formula & space group & theory & result \\
\hline
orthorhombic ZrSnTe₄ & Cmc2₁, No. 36 & r2SCAN+rVV10 & cell volume (24 atoms) 771.4 Å³; volume per atom 32.14 Å³ \\
monoclinic NiIrO₄ & P2/c, No. 13 & r2SCAN & cell volume 119.4 Å³; number of formula units Z 2; volume per atom 9.950 Å³ \\
trigonal Zn₂SeTe & P3m1, No. 156 & PET-OMat-S+D3(BJ) (machine-learned potential) & unit cell volume 305.4 Å³; number of formula units Z 3 \\
monoclinic Tl₂ThTe₃ & C2/m, No. 12 & r2SCAN & unit-cell volume (24 atoms) 912.5 Å³ \\
trigonal GaAlPBi & P3m1, No. 156 & PET-OMat-S (machine-learned potential) & unit cell volume (4 atoms) 106.3 Å³ \\
monoclinic AsPH₄Cl₂ & Cm, No. 8 & r2SCAN+D4 & unit cell volume (16 atoms) 291.7 Å³ \\
hexagonal Au₅Ag & P6̄m2, No. 187 & vdW-DF-cx & conventional cell volume 102.4 Å³; number of atoms in the cell 6 \\
VAu3 & P4/nmm & PBEsol & unit-cell volume (8 atoms) 128.8 Å³; volume per atom 16.10 Å³ \\
PbP & R3m & optB88-vdW & unit cell volume (hexagonal axes) 364.5 Å³; number of formula units Z 6 \\
tetragonal TaNbRu₄Pt₂ & I4/mmm, No. 139 & PBEsol & volume of the unit cell 232.6 Å³; number of formula units Z 2 \\
orthorhombic Sr₂Rh₅B₄ & Fmmm, No. 69 & PBE & conventional cell volume (44 atoms) 636.7 Å³ \\
rhombohedral LiMoN₂ & R3m, No. 160 & PBE & volume of the unit cell (hexagonal axes) 116.7 Å³; number of atoms in the cell 12 \\
Cu3Al2 & C2/m & PBEsol & volume of the unit cell (Z = 2) 127.1 Å³ \\
cubic Mg₂La & Fd3̄m, No. 227 & r2SCAN & volume of the conventional unit cell 679.4 Å³; number of atoms in the cell 24 \\
monoclinic CsAuSe₃ & C2/c, No. 15 & PET-MAD-S 1.6 (machine-learned potential) & volume of the conventional unit cell 652.9 Å³; number of atoms in the cell 20 \\
HfZrTiNi4As2P2 & Pm & SevenNet-0 (machine-learned potential) & volume of the unit cell 165.4 Å³; number of formula units Z 1 \\